MACE-MPA-0+D3(BJ) (machine-learned potential) gives monoclinic SnCdAg$_2$Se$_3$Te (No. 8) a Voigt–Reuss–Hill shear modulus of 8.90 GPa, a Young's modulus (Voigt–Reuss–Hill average) of 25.00 GPa, an isotropic Poisson ratio (VRH) of 0.405, a longitudinal acoustic velocity (polycrystalline average) of 3.096 km s⁻¹, a v$_t$ (polycrystal) of 1.237 km s⁻¹ and a θ$_D$^el of 135.9 K.
PBEsol+DMFT predicts that MgTi2Ir3 (P4/mmm) has a maximum long-time d-shell magnetic moment in the paramagnetic phase of 0.078 μ_B, a largest unscreened (instantaneous) d-shell local moment of 1.551 μ_B and a quasiparticle mass renormalization of 1.078.
HSE06 predicts that triclinic MgFe$_4$P$_4$O$_{16}$ (No. 2) has a theoretical minimum vertical gap between the valence and conduction bands of 1.27 eV.
r2SCAN predicts that orthorhombic ScMgYS$_4$ (No. 74) has an incompressibility of 70 GPa.
r2SCAN gives orthorhombic Rh$_3$ScSi$_2$ (No. 74) a ħω_p (intraband, unscreened) of 2.67 eV, a lowest bare plasma energy over all polarisations of 1.77 eV, a position of the lowest plasmon resonance of 19.82 eV, a solar absorptance of an opaque sample of 46 %, a VLT (10 nm film) of 25 % and a hyperbolic window width of 0.00 eV.
r²SCAN+U gives MgFeAlCr3O8 (P1) a ⟨q$_{Bader}$⟩(Mg) of 1.75 e, a ⟨q$_{Bader}$⟩(Fe) of 1.44 e, a ⟨q$_{Bader}$⟩(Al) of 2.58 e, a ⟨q$_{Bader}$⟩(Cr) of 1.85 e and a ⟨q$_{Bader}$⟩(O) of -1.41 e.
r2SCAN gives tetragonal Ni$_9$TiSi$_2$ (No. 123) a DOS at the Fermi level of 0.40 per eV per atom.
r²SCAN+U predicts that Sr2FeUO6 (P21/c) has a vibrational free energy at 50 K of 51 meV atom⁻¹, a vibrational free energy at 100 K of 49 meV atom⁻¹, a vibrational free energy at 200 K of 36 meV atom⁻¹, a vibrational free energy at 298 K of 15 meV atom⁻¹, a vibrational free energy at 600 K of -89 meV atom⁻¹ and a vibrational free energy at 1000 K of -285 meV atom⁻¹.
PET-OMAD-S (machine-learned potential) gives orthorhombic AlCuHf$_2$ (No. 38) a wavenumber of the lowest-lying optical phonon at the Brillouin zone centre (negative if imaginary) of 106.1 cm-1.
r2SCAN gives Sc4BiAsTe2 (P2/m) a reflectance dip wavelength of 530 nm and a dip reflectance of 33 %.
r2SCAN predicts that Cu2ZnO3 (Pmmn) (at 300 K) has an ω at 50% κ$_{ph}$ accumulation (100 nm grains) of 102 cm-1 and an ω at 90% κ$_{ph}$ accumulation (100 nm grains) of 275 cm-1.
RPBE gives orthoferrite TbFeO$_3$ (remark: in its own antiferromagnetic order; 4f moments left out) a magnetization M of 0.00 μB per atom.